DFT results

crystal; space group; functional; result
CaCd2ZnO4; Cm; GGA-PBE; cell volume V (32 atoms) 510.4 Å³
Au4AlGa; Pmc21, No. 26; SevenNet-0 (machine-learned potential); "unit-cell volume 210.5 Å³; number of formula units Z 2"
La3IrNi2Zn3; P-62m, No. 189; r²SCAN; "volume of the unit cell 182.2 Å³; number of atoms in the cell 9"
Li; Im-3m, No. 229; PBE+D3; "conventional cell volume 38.21 Å³; number of atoms in the cell 2"